Simulation summary

When BaSrCdCl6 in Imm2 is calculated with r²SCAN+SOC, the unit cell volume is 506.7 Å³ and the number of atoms in the cell is 18.